Simulation summary

## hafnium(IV) nitride (Hf3N4) (No. 62)
PBEsol results
conventional cell volume: 326.8 Å³
number of atoms in the cell: 28

## LaNiBN (P4/nmm)
PET-OMat-S (machine-learned potential) results
cell volume V (8 atoms): 104.4 Å³